Simulation summary

AmAt2·2H2O (C2/c)
functional: r2SCAN shifted to the HSE06 gap
principal index of refraction at λ = 589 nm with vibration direction 8° from c: 2.15
nb(589 nm): 2.20
refractive index nearly perpendicular to (100) at a wavelength of 589 nm: 2.23

ZnSnP4O12 (C2/c)
functional: r2SCAN shifted to the HSE06 gap
principal index of refraction at λ = 589 nm with vibration direction 4° from c: 1.72
nb(589 nm): 1.74
refractive index nearly perpendicular to (100) at a wavelength of 589 nm: 1.77

rhombohedral Ba3CeTiS6 (R-3c, rhombohedral)
functional: r2SCAN+rVV10 shifted to the HSE06 gap
n⊥c (λ = 589 nm): 2.69
refractive index along the c axis at 589 nm: 2.96

orthorhombic Ca2PdO3 (Immm, orthorhombic)
functional: r2SCAN shifted to the HSE06 gap
refractive index n along [100] at λ = 589 nm: 2.13
nb(589 nm): 2.33
refractive index along the c axis at 589 nm: 2.32

triclinic KMg2FeAlSi3O12 (P1, triclinic)
functional: r2SCAN+U shifted to the HSE06 gap
principal index of refraction at λ = 589 nm with vibration direction 36° from c: 1.67
refractive index at 589 nm for light polarized at 33° to b: 1.71
n(589 nm) at 25° from the a axis: 1.98

monoclinic Cs2SrI4 (C2/m, monoclinic)
functional: r2SCAN+rVV10 shifted to the HSE06 gap
n(589 nm) at 11° from the a axis: 1.86
nb(589 nm): 1.87
principal index of refraction at λ = 589 nm with vibration direction 36° from c: 1.88

YRuF6 (C2/m)
functional: r2SCAN shifted to the HSE06 gap
n(589 nm) at 60° from the a axis: 1.51
principal index of refraction at λ = 589 nm with vibration direction 25° from c: 1.52
nb(589 nm): 1.52

triclinic Na2CeNiF8 (P-1, triclinic)
functional: r2SCAN+U shifted to the HSE06 gap
refractive index at 589 nm for light polarized at 32° to b: 1.57
n(589 nm) at 24° from the a axis: 1.59
principal index of refraction at λ = 589 nm with vibration direction 26° from c: 1.67

rhombohedral CuHfNS (R-3m, rhombohedral)
functional: r2SCAN shifted to the HSE06 gap
n⊥c (λ = 589 nm): 2.89
refractive index along the c axis at 589 nm: 3.08

triclinic C10H11NO4 (P-1, triclinic)
functional: r2SCAN+rVV10 shifted to the HSE06 gap
refractive index nearly perpendicular to (100) at a wavelength of 589 nm: 1.52
refractive index at 589 nm for light polarized at 40° to b: 1.90
principal index of refraction at λ = 589 nm with vibration direction 46° from c: 1.99

tetragonal MgHg2CdTe4 (I-42m, tetragonal)
functional: r2SCAN+rVV10 shifted to the HSE06 gap
n⊥c (λ = 589 nm): 3.33
refractive index along the c axis at 589 nm: 3.30

triclinic Ba3Mo2O2(PO4)4 (P-1, triclinic)
functional: r2SCAN+U shifted to the HSE06 gap
n(589 nm) at 22° from the a axis: 1.80
principal index of refraction at λ = 589 nm with vibration direction 16° from c: 1.83
refractive index at 589 nm for light polarized at 7° to b: 1.93

tetragonal BaFeCl4 (I4122, tetragonal)
functional: r2SCAN+U+rVV10 shifted to the HSE06 gap
n⊥c (λ = 589 nm): 1.68
refractive index along the c axis at 589 nm: 1.72

Cu2MgO3 (Pmmn)
functional: r2SCAN shifted to the HSE06 gap
refractive index n along [100] at λ = 589 nm: 3.11
nb(589 nm): 2.29
refractive index along the c axis at 589 nm: 2.08

SrP2O6 (P21)
functional: r2SCAN shifted to the HSE06 gap
n(589 nm) at 21° from the a axis: 1.58
principal index of refraction at λ = 589 nm with vibration direction 21° from c: 1.58
nb(589 nm): 1.59
observed: SrP2O6 (amorphous): refractive index = 1.5614 (at 546 nm)

triclinic TlPuSn2Cl8 (P-1, triclinic)
functional: r2SCAN+rVV10 shifted to the HSE06 gap
n(589 nm) at 25° from the a axis: 1.88
refractive index at 589 nm for light polarized at 37° to b: 1.91
principal index of refraction at λ = 589 nm with vibration direction 22° from c: 1.94

monoclinic Cs2Rb3UO6 (C2/m, monoclinic)
functional: r2SCAN shifted to the HSE06 gap
nb(589 nm): 1.79
refractive index n along [100] at λ = 589 nm: 1.80
refractive index n for 589 nm light polarised normal to (001): 2.26

tetragonal germanium (P43212, tetragonal)
functional: r2SCAN shifted to the HSE06 gap
n⊥c (λ = 589 nm): 6.73
refractive index along the c axis at 589 nm: 5.95
observed: Ge (Fd-3m): refractive index = 4.0032 (at 10000 nm, low resistivity n-type); Ge (diamond, Fd-3m): refractive index = 4 (298 K)

rhombohedral Ba3Sb2O8 (R-3m, rhombohedral)
functional: r2SCAN shifted to the HSE06 gap
n⊥c (λ = 589 nm): 1.87
refractive index along the c axis at 589 nm: 1.90

orthorhombic BiCuZrS4 (Imma, orthorhombic)
functional: r2SCAN shifted to the HSE06 gap
refractive index n along [100] at λ = 589 nm: 4.25
nb(589 nm): 3.41
refractive index along the c axis at 589 nm: 4.08

rhombohedral Ba2SrV2O8 (R3m, rhombohedral)
functional: r2SCAN shifted to the HSE06 gap
n⊥c (λ = 589 nm): 1.99
refractive index along the c axis at 589 nm: 2.02

monoclinic RbGeP (Cm, monoclinic)
functional: r2SCAN+rVV10 shifted to the HSE06 gap
nb(589 nm): 2.27
principal index of refraction at λ = 589 nm with vibration direction 26° from c: 2.37
n(589 nm) at 63° from the a axis: 2.62

monoclinic CuS3O9 (Cc, monoclinic)
functional: r2SCAN shifted to the HSE06 gap
refractive index n along [100] at λ = 589 nm: 1.63
nb(589 nm): 1.68
refractive index n for 589 nm light polarised normal to (001): 1.75

orthorhombic BaPdS2 (Cmcm, orthorhombic)
functional: r2SCAN+rVV10 shifted to the HSE06 gap
refractive index n along [100] at λ = 589 nm: 3.19
nb(589 nm): 2.36
refractive index along the c axis at 589 nm: 3.35